Calculated properties

SrAuSn3 (I4mm, No. 107) by PBEsol → unit-cell volume (Z = 2) 271.9 Å³
NaLiTaNbO6 (R3, No. 146) by LDA → unit-cell volume (hexagonal axes) 327.5 Å³, number of formula units Z 3